At the r2SCAN+rVV10 level, orthorhombic CoCrSe<sub>2</sub> (Pmm2) (T = 300 K) shows a cubic anharmonic force as a percentage of the harmonic force at classical thermal displacements of 20, a percentage contribution of four-phonon processes to the scattering of heat-carrying phonons of 9 and a tunnelling contribution as a percentage of thermal conductivity of 0.00.
At the r2SCAN-L level, cubic LuAg<sub>2</sub>In (Fm-3m) shows a heat of formation of -0.29 eV per atom.
At the r²SCAN level, orthorhombic Sc<sub>6</sub>AgIn<sub>5</sub> (Cmmm) shows a d ln μ/d ln V of the magnetic moment μ of 0.70 and a bulk modulus of 73.1 GPa.
According to r²SCAN, hexagonal Ca<sub>5</sub>In<sub>3</sub> (P-62m) has an imaginary part of the dielectric constant due to interband transitions at 3 eV of 7.6 and an imaginary part of the dielectric constant due to interband transitions at 5 eV of 5.5.
At the r2SCAN+rVV10 level, orthorhombic C<sub>13</sub>H<sub>8</sub>N<sub>2</sub>O<sub>5</sub> (Fdd2) shows an average volume per atom of 10.2 Å^3/atom.
At the r²SCAN level, orthorhombic Li<sub>3</sub>SbTe<sub>3</sub> (Pna2<sub>1</sub>) shows an average volume per atom of 28.7 Å^3/atom.
According to r2SCAN+rVV10, monoclinic C<sub>18</sub>H<sub>12</sub>Br<sub>2</sub>S<sub>4</sub> (P2<sub>1</sub>/c) has a zz component of the Br electric-field-gradient tensor in its principal axis system of 78.6 ×10²¹ V/m², an EFG asymmetry parameter η at the Br site of 0.04, a Br quadrupolar coupling constant C<sub>Q</sub> (absolute value) of 586 MHz and a highest zero-field quadrupole resonance frequency of the Br nuclei of 293 MHz.
At the r²SCAN level, monoclinic K<sub>2</sub>HgNp<sub>3</sub>O<sub>12</sub> (C2/m) shows a valence band edge splitting ΔE<sub>v</sub> between spin channels of 0.34 eV and a conduction band edge splitting ΔE<sub>c</sub> between spin channels of 0.02 eV.